When CaZnFe(AsO₄)₂(O₂) in P-1, triclinic is calculated with r²SCAN+U and HSE06, the electronic part of the relative permittivity (ε_el) is 3.49, the lattice contribution to the permittivity ε_latt is 9.91, the refractive index (RI) is 1.87, the birefringence δ is 0.198, the sub-bandgap reflectance is 0.092 and the optical polarizability is 19.9 Å³ per formula unit.
We ran r²SCAN and r²SCAN+rVV10 on K₃BP₂ in C2/c, monoclinic and found that its electronic part of the relative permittivity (ε_el) is 4.05, its lattice contribution to the permittivity ε_latt is 4.04, its refractive index (RI) is 2.01, its birefringence δ is 0.478, its sub-bandgap reflectance is 0.113 and its optical polarizability is 20.5 Å³ per formula unit.
When Cu2HfSe3 in C2/m is calculated with r²SCAN, the electronic part of the relative permittivity (ε_el) is 9.62, the lattice contribution to the permittivity ε_latt is 5.00, the refractive index (RI) is 3.10, the birefringence δ is 0.399, the sub-bandgap reflectance is 0.263 and the optical polarizability is 22.2 Å³ per formula unit.
When Ca₇NbSi₂N₉ in P2₁/m, monoclinic is calculated with r²SCAN, the electronic part of the relative permittivity (ε_el) is 5.26, the lattice contribution to the permittivity ε_latt is 16.5, the refractive index (RI) is 2.29, the birefringence δ is 0.085, the sub-bandgap reflectance is 0.154 and the optical polarizability is 37.3 Å³ per formula unit.
We ran r²SCAN on K₃(HF)₂(HSO₄)(SO₄) in C2, monoclinic and found that its electronic part of the relative permittivity (ε_el) is 2.12, its lattice contribution to the permittivity ε_latt is 4.12, its refractive index (RI) is 1.46, its birefringence δ is 0.011, its sub-bandgap reflectance is 0.034 and its optical polarizability is 15.8 Å³ per formula unit.
We ran r²SCAN on NiGeS in Pca2₁, orthorhombic and found that its electronic part of the relative permittivity (ε_el) is 25.4, its lattice contribution to the permittivity ε_latt is 8.05, its refractive index (RI) is 5.04, its birefringence δ is 0.128, its sub-bandgap reflectance is 0.447 and its optical polarizability is 9.44 Å³ per formula unit.
When Ru2ZrSn in Fm-3m is calculated with HSE, the electronic part of the relative permittivity (ε_el) is 24.1, the refractive index (RI) is 4.90, the birefringence δ is 0.000, the sub-bandgap reflectance is 0.437 and the optical polarizability is 14.1 Å³ per formula unit.
We ran r²SCAN and r²SCAN+rVV10 on HgCd₂S₃ in Cc, monoclinic and found that its electronic part of the relative permittivity (ε_el) is 6.55, its lattice contribution to the permittivity ε_latt is 5.53, its refractive index (RI) is 2.56, its birefringence δ is 0.011, its sub-bandgap reflectance is 0.192 and its optical polarizability is 23.4 Å³ per formula unit.